When Ac4AsSe3 [Pm-3m] is calculated with DFT-r2SCAN, the mass density is 7.92 g/cm3, the ΔE vs. competing phases is 1 meV/atom, the atomisation energy per atom is 5.16 eV atom⁻¹ and the density of states at the Fermi level is 0.42 per eV per atom.

When Cu5Zn4Al [P4/m] is calculated with r²SCAN, from the Fermi surface, the ⟨ω_p⟩ is 8.25 eV.

We ran DFT-r2SCAN on Ca12Au6Al [Im-3] and found that its formation enthalpy is -0.55 eV atom⁻¹.

When Ti4RuGe [P-3m1] is calculated with DFT-r2SCAN (remark: the magnetic order is undecided), the site magnetic moment (max.) is 1.22 Bohr magnetons, the volume magnetization μ_0M is 0.07 T, the modulus of the electron spin polarization P(E_F) is 12 % and the ferromagnetic stabilization energy relative to the lowest competing magnetic order is -4 meV per magnetic atom.